Calculated properties

According to HSE, MgO (+1.5% [110] uniaxial strain) has a calculated Eg of 6.03 eV. Experiment gives unstrained MgO (Fm-3m) a band gap of 7.7 eV (approximate).
At the a constant relaxation time in r2SCAN with spin-orbit coupling level, SrBeAsH [P4/nmm] shows a S (n-type, 10²⁰ cm⁻³, 600 K, constant τ) of -176 μV K⁻¹ and a p-type Seebeck coefficient S (CRTA, p = 10²⁰ cm⁻³, T = 600 K) of 244 μV K⁻¹.
At the PET-OMAD level, S₃Y₂ [R3̄c] shows an isochoric thermal pressure coefficient γV (ML potential, 300 K) of 2.03 MPa/K.
At the HSE level, ClGeN [Pmmn] shows a calculated Eg of 3.12 eV.
According to r²SCAN, LuSF [P-3m1] has a formation energy per atom of -3.23 eV/atom.
According to HSE, GaITe [P3̄m1] has a calculated smallest direct band-gap energy Eg,dir of 1.60 eV.
At the r²SCAN level, SeZn (-1% [111] uniaxial strain) shows a strain energy Es of 0.704 meV per atom and a σ (uniaxial, tension positive) of -0.937 GPa.
According to r2SCAN+rVV10, B₂O₆SnZr [R3̄] has a formation energy per atom of -2.66 eV/atom.
At the r²SCAN level, Y3MgNi2Cu [Pmmn] shows a mass per unit volume of 5.32 g/cm³, an energy relative to competing phases of 70 meV per atom, an E_coh of 4.13 eV/atom and a total density of states (TDOS) at EF of 0.71 per eV per atom.
At the r²SCAN level, TeZr [P6̄m2] (+1.2% [0001] uniaxial strain) (remark: doubtful) shows a DOS near EF (about ±0.2 eV) of 0.141 states/eV per atom.
At the HSE06 with spin-orbit coupling level, Sb4Te3Se3 [Cm] shows a HSE06 valence-band-edge Rashba constant of 1.96 eV Å, a HSE06-calculated overall uniaxial share of spin polarisation at the conduction band edge of 51 %, a difference between the minimum direct gap and the fundamental gap (HSE06+SOC) of 0.00 eV, an overall single-axis fraction of the VBM spin texture (HSE06) of 55 % and a valley splitting at the valence band maximum (HSE06) of 0.000 meV.
At the r²SCAN level, Ce substituting for Y in YIn2AlO6 [R3] (14.3% Ce) (remark: doubtful: the moment doesn't fit the electron count, so bands are partly filled on this k-mesh) shows a total magnetization of the cell of 0.785 μ_B and a highest spin moment of any atom of 0.743 μ_B.